Simulation summary

Calculations on CoAg [R-3m, No. 166] (+0.8% (0001) biaxial strain) with PBEsol+DMFT yield an electronic heat capacity coefficient γ of 94.90 mJ/(mol K²).
With PBEsol+DMFT, we obtain for NiAg6 [R-3m, No. 166] an electronic heat capacity coefficient γ of 10.402 mJ/(mol K²).